Simulation summary

Formula & Space group & Functional & Remark & Unit-cell volume (Z = 2) [Å³] & Volume per atom [Å³] \\
\hline
orthorhombic B4 Fe1 Ni7 & Cmm2, #35 & HSE & doubtful & 210.5 & 8.773 \\